Computed values

Sr₄Co₂Fe₂O₁₁ (#71)
functional: r2SCAN
unit cell volume (Z = 2): 456.8 Å³
volume per atom: 12.02 Å³

Hf₃Ti₆CN₂ (#12)
functional: r2SCAN
unit cell volume: 361.6 Å³
number of atoms in the cell: 24

Mg₂AgAu₃ (#123)
functional: r2SCAN
unit cell volume (Z = 1): 104.7 Å³
volume per atom: 17.45 Å³

TiSiO₄ (titanium orthosilicate) (#65)
functional: PBEsol
unit cell volume: 109.4 Å³
number of formula units Z: 2

BaMgZnGa₂ (#22)
functional: PET-OMat-S (machine-learned potential)
unit cell volume (60 atoms): 1460 Å³
volume per atom: 24.33 Å³

ZrHf₂IrSi₄ (#6)
functional: PET-OMat-S (machine-learned potential)
unit cell volume (Z = 1): 131.3 Å³

B1 lanthanum monosulphide
functional: PBEsol
unit cell volume (8 atoms): 195.5 Å³

Zr2Ti2Ag (Cmmm)
functional: PET-OMat-S (machine-learned potential)
unit cell volume (20 atoms): 394.6 Å³